Simulation summary

[r2SCANh] SnZn15Si8O32 (P1): volume of the unit cell (56 atoms) = 707.8 Å³
[HSE06] γ'-MoC (P63/mmc): volume of the unit cell (8 atoms) = 81.55 Å³
[MACE-MPA-0+D3(BJ) (machine-learned potential)] SnPb5SiO8 (Imm2): cell volume V (Z = 2) = 596.9 Å³
[MACE-MPA-0 (machine-learned potential)] Co-Ir-Al-Cu compound CoIrAl2Cu2 (C2/m): volume of the conventional unit cell (Z = 2) = 153.6 Å³, volume per atom = 12.80 Å³
[SevenNet-l3i5 (machine-learned potential)] Cd2HgSe3 (I4/mmm): volume of the conventional unit cell = 288.7 Å³, number of atoms in the cell = 12
[r2SCAN] TiZrGe2N5 (P3m1): cell volume V = 843.1 Å³, number of atoms in the cell = 72
[MS-PBEl] La-Pd-Al compound LaPdAl (P-6m2): unit cell volume = 70.51 Å³, number of atoms in the cell = 3, volume per atom = 23.50 Å³
[HISS] CdCN2 (I-4m2): unit-cell volume (Z = 2) = 132.8 Å³
[r2SCAN] MgNiSi (magnesium nickel silicide) (Pnma): unit cell volume (12 atoms) = 168.7 Å³
[EAM (force field)] Co-Pd-Fe compound Co3PdFe3 (R3): unit cell volume (hexagonal axes, 21 atoms) = 250.7 Å³
[PBE] La-Ir compound LaIr2 (Fd-3m): unit cell volume (24 atoms) = 463.4 Å³
[r2SCAN+rVV10] Cs-K-Au compound CsKAu2 (Fm-3m): cell volume V (16 atoms) = 533.1 Å³